| compound | space group | system | functional | remark | result |
|---|---|---|---|---|---|
| Au4PdMn | C2/m, no. 12 | - | r²SCAN | - | magnitude of the Mn spin magnetic moment with spin-orbit coupling 4.30 Bohr magnetons |
| Ag2Rb3HP4O14 | P-1, no. 2 | - | r²SCAN | - | shortest H–O bond length 1.20 angstrom; shortest P–O bond length 1.50 angstrom; shortest Ag–O bond length 2.13 angstrom; shortest Rb–O bond length 2.88 angstrom |
| film of Li2PdO2 (001) [Immm] on Ba2ZnO3 (001) [C2/c] | - | - | r2SCAN+rVV10 | - | work of interfacial separation 0.848 J/m²; minimum atom–atom distance between film and substrate 1.87 angstrom; interface dipole barrier 0.433 eV |
| Ba(ClO3)2·H2O | C2/c, no. 15 | hole-type charge carriers | r2SCAN with spin–orbit coupling | The holes are so heavy that they may hop rather than move in bands, which the calculation assumes | S (600 K, doping 1e+18 cm⁻³) 809 μV K⁻¹; S (600 K, doping 1e+19 cm⁻³) 611 μV K⁻¹; S (600 K, doping 1e+20 cm⁻³) 412 μV K⁻¹; S (600 K, doping 1e+21 cm⁻³) 212 μV K⁻¹ |